Crystal; Symmetry; Method; Largest lasting magnetic moment of any d shell in the paramagnetic regime [Bohr magnetons]; Largest instantaneous d-shell magnetic moment [Bohr magnetons]; Quasiparticle mass enhancement 1/Z
cubic FeZn; Pm-3m, cubic; PBEsol+DMFT; 1.871; 2.307; 4.220
orthorhombic ordered Ta1.5Nb0.5Ga; Amm2, orthorhombic; PBEsol+DMFT; 0.130; 1.730; 1.033